Simulation summary

Calculations on AgIn5Te8 (P-42m) with an optimally tuned hybrid (PBE-based, with a spin-orbit correction) yield a theoretical Eg,dir − Eg,fund (OT hybrid functional) of 0.00 eV.
Calculations on Ag3AsS4 (Pmn21) with an optimally tuned hybrid (PBE-based, with a spin-orbit correction) yield a theoretical Eg,dir − Eg,fund (OT hybrid functional) of 0.03 eV.
With an optimally tuned hybrid (PBE-based, with a spin-orbit correction), we obtain for Cd4BeTe5 (I-4) a theoretical Eg,dir − Eg,fund (OT hybrid functional) of 0.00 eV.